{"formula": "GeBi2Te4", "sg": "R3m", "xc": "optB88-vdW", "unit cell volume (hexagonal axes, 21 atoms) [Å³]": 717.2, "volume per atom [Å³]": 34.15}
{"formula": "trigonal Fe3TlO6", "sg": "P312, #149", "xc": "r²SCAN+U", "volume of the conventional unit cell [Å³]": 147.6, "number of atoms in the cell": 10}
{"formula": "tetragonal TiHf4Mg3N8", "sg": "P-4m2, #115", "xc": "revTPSS", "unit cell volume (Z = 1) [Å³]": 175.0}
{"formula": "monoclinic barium titanium oxide", "sg": "C2/m, #12", "xc": "DFT-r2SCAN", "unit cell volume (Z = 4) [Å³]": 328.9, "volume per atom [Å³]": 16.45}
{"formula": "orthorhombic FeNa3Rb2O4", "sg": "Ibam, #72", "xc": "PBE+U", "unit cell volume (40 atoms) [Å³]": 751.6}
{"formula": "cubic SnFe3", "sg": "Pm-3m, #221", "xc": "DFT-r2SCAN", "unit cell volume [Å³]": 55.96, "number of formula units Z": 1}
{"formula": "tetragonal RuRh5", "sg": "P4/mmm, #123", "xc": "DFT-r2SCAN", "volume of the unit cell (6 atoms) [Å³]": 82.08}
{"formula": "BaSn2Te3", "sg": "P-1", "xc": "DFT-PBEsol", "unit cell volume (12 atoms) [Å³]": 420.3}